When Mn5Al8 [I4/m] (no spin) is calculated with DFT-r2SCAN, the mass per unit volume is 4.86 g/cc, the cohesive energy is 3.46 eV/atom and the total density of states (TDOS) at E<sub>F</sub> is 0.168 per eV per atom.

We ran r2SCAN with HSE06 band edges on substitutional Co on the Sn site in scrutinyite-type SnO<sub>2</sub> (at the defect's most favorable μ limit) (remark: further charges may be stable) and found that its defect formation energy with E<sub>F</sub> halfway between the VBM and CBM is 2.02 eV.

We ran DFT-r2SCAN on Li4CuZnSi2 [P-4m2] and found that its plasma energy (minimum over polarisation directions) is 5.36 eV, its intermediate-to-maximum principal plasma frequency ratio is 1, its solar-weighted absorptance of a planar surface is 43 %, its light transmittance τ<sub>v</sub> of a layer of thickness 10 nm under daylight illumination is 74 %, its plasmonic FOM (−Re ε/Im ε) at 633 nm is 0.00 and its R(633 nm) is 11 %.

When Y<sub>3</sub>Pd<sub>4</sub>Zn<sub>2</sub> [C2/m, No. 12] is calculated with DFT-r2SCAN, the ω<sub>p</sub> is 3.90 eV, the RMS Fermi velocity is 4.59 ×10⁵ m/s, the λ × ρ<sub>0</sub> is 15.8 ×10⁻¹⁶ Ω m², the lowest plasma frequency ω<sub>p</sub> is 3.23 eV, the maximum plasma frequency is 4.51 eV and the best-axis ρλ is 12.1 ×10⁻¹⁶ Ω m².

We ran DFT-r2SCAN on KAu<sub>5</sub> [P6/mmm, No. 191] and found that its imaginary part of the dielectric constant due to interband transitions at 3 eV is 9.2 and its imaginary part of the dielectric constant due to interband transitions at 5 eV is 4.4.

When NbNi<sub>2</sub>Cu [P4/mmm, No. 123] (keeping the NbIr<sub>2</sub>Cu lattice) is calculated with MGGAC, the DOS within ~0.2 eV of E<sub>F</sub> is 1.144 states/eV per atom, the ⟨v<sub>F</sub>⟩ is 1.909 10⁵ m/s, the electron spin polarization in an energy window around E<sub>F</sub> is 76.56 % and the largest atomic spin magnetic moment is 0.611 μ_B.

When SrCr<sub>3</sub>(P<sub>2</sub>O<sub>7</sub>)<sub>2</sub> [P2<sub>1</sub>/c, No. 14] is calculated with r2SCAN+U, the hull distance is 42 meV per atom and the mass per unit volume is 3.60 g/cc.

We ran a learned potential, quasi-harmonic to first order, on a structure that the potential relaxed and DFT didn't on Sc<sub>2</sub>TiB<sub>4</sub>N [R-3m, No. 166] and found that its axial thermal expansivity (1/c)(dc/dT) at 300 K from an ML potential is 7.6 ×10⁻⁶ K⁻¹.